Sc2CuAu3 (P4mm, #99) / DFT (r2SCAN) / average Bader volume of Sc 10.3 Å3 / average Bader volume of Cu 15.7 Å3 / average Bader volume of Au 22.9 Å3